First-principles data

With LDA, we obtain for MgSrCaFeO6 in F-43m, No. 216 (remark: doubtful: it includes the strain energy of another functional's geometry) a formation energy of -2.1 eV atom⁻¹.

With r²SCAN, we obtain for La3NiRh in C2/m, No. 12 (remark: metallic, and in good metals electrons carry most of the heat) a Pugh's ductility index (B/G) of 5.12, a P-wave velocity VP of 2.63 km s⁻¹, a speed of sound (transverse waves) of 1.04 km s⁻¹, a Debye-averaged speed of sound of 1.17 km s⁻¹, a Debye temperature of 114 K and a minimum lattice thermal conductivity of 0.28 W m-1 K-1.

Calculations on Fm-3m TiN(100) on P4/nmm LiOH(001) with r²SCAN+rVV10 with HSE06 band edges (remark: this method failed a lab check: a barrier's change between two metals on one substrate) yield a Schottky barrier to the conduction band of 1.81 eV and a Schottky barrier to the valence band of 4.38 eV.

With r²SCAN, we obtain for ordered W1.5Mo1.5Al in R32, No. 155 a W 5d PDOS at EF (states/eV/W atom) of 0.43, a Mo 4d PDOS at EF (states/eV/Mo atom) of 0.56 and an Al 3p PDOS at EF (states/eV/Al atom) of 0.18.

With HSE06 with spin–orbit coupling, we obtain for holes in Ba3Y2O6 in I4/mmm, No. 139 a Seebeck coefficient at 600 K and a carrier concentration of 1e+18 cm⁻³ of 690 μV/K, a Seebeck coefficient at 600 K and a carrier concentration of 1e+19 cm⁻³ of 492 μV/K, a Seebeck coefficient at 600 K and a carrier concentration of 1e+20 cm⁻³ of 300 μV/K and a Seebeck coefficient at 600 K and a carrier concentration of 1e+21 cm⁻³ of 155 μV/K.

With r²SCAN, we obtain for Pr3Ir4Ge13 in Pm-3n, No. 223 a Ge 4p orbital occupancy per atom of 2.6 and a centroid of the occupied Ge 4p PDOS (EF = 0) of -3.56 eV.

Calculations on Tl2Au2P2Se6 in C2/m, No. 12 with r²SCAN+rVV10 yield a P a-axis RMS displacement at 298 K of 0.127 Å, an rms displacement u_rms of P along [010] at T = 298 K of 0.128 Å, an rms vibrational amplitude of phosphorus in the c direction at 298 K of 0.112 Å, a Se a-axis RMS displacement at 298 K of 0.185 Å, an rms displacement u_rms of Se along [010] at T = 298 K of 0.175 Å and an rms vibrational amplitude of selenium in the c direction at 298 K of 0.145 Å.

Calculations on CoFe2Sc2O7 in P6_3mc, No. 186 with r²SCAN+U yield a stabilisation energy of spiral magnetic order with respect to the lowest-energy collinear order of 5.3 meV per magnetic atom, a twist rate of the spin spiral of 726 ° per nm, a spin-spiral period of 5 Å and an angle away from parallel or antiparallel alignment for the spiral's nearest rotating spins of 78 °.

With LDA, we obtain for LiPbBr3 in Pm-3m, No. 221 a mh* (harmonic average over directions) of 0.122 m_e.

With r²SCAN+rVV10, we obtain for Cs3RbK2As2 in P3m1 an electron DOS mass mde of 0.19 m_e, a Nc at 300 K of 2.2e+18 cm^-3, a spacing of the two lowest CBs of 1.64 eV, a hole eff. mass of 2.3 m_e, a m*_DOS,h of 4.3 m_e and a valence band effective density of states Nv at 300 K of 2.3e+20 cm^-3.

With r²SCAN+rVV10 shifted to the HSE06 gap, we obtain for AgCl3 in R-3m, No. 166 a static refractive index n(0) of 2.35, an ion-clamped dielectric constant of 5.51, a n(589 nm) of 2.73, an optical birefringence (λ → ∞) of 1.345, a birefringence (λ = 589 nm) of 1.955 and a photon energy hν at the 1 per micron onset of direct absorption of 2.16 eV.

Calculations on La3Au4Al7 in C2/m, No. 12 with r²SCAN yield an elastic constant C44 of 60.3 GPa, an elastic constant C55 of 40.8 GPa, an elastic constant C66 of 48.8 GPa, an elastic constant C15 of -0.8 GPa, an elastic constant C25 of -8.0 GPa and an elastic constant C35 of 4.3 GPa.

Calculations on a (111)-oriented surface of IrPS in P2_13, No. 198 with r²SCAN+rVV10 (remark: may be polar) yield a surface energy of 2.4 J/m².

With r²SCAN+rVV10, we obtain for Cs3Rb3CaCl8 in R-3m, No. 166 a m* of holes parallel to the (001) plane of 5.9 m_e and a mh* (∥ c) of 3.8 m_e.

Calculations on Ba3Ca4Mg in P4/mmm, No. 123 with r²SCAN yield a shortest Ca–Mg bond length of 3.47 Å, a distance between nearest calcium atoms of 3.76 Å and a distance between nearest barium atoms of 4.12 Å.

Calculations on C5H2Cl2N4 in P2_12_12_1, No. 19 with r²SCAN+rVV10 yield a shortest H–N bond length of 1.05 Å, a shortest C–H bond length of 1.08 Å, a shortest C–N bond length of 1.32 Å and a shortest C–Cl bond length of 1.72 Å.